Simulation summary

crystal & theory & minimum atom–atom distance between film and substrate [Å] & dipole potential step across the interface [eV] \\
\hline
Fm-3m LaS(100) on I4mm BaSrTi2O6(110) [perovskite (100)] & r2SCAN+rVV10 & 2.57 & -1.99 \\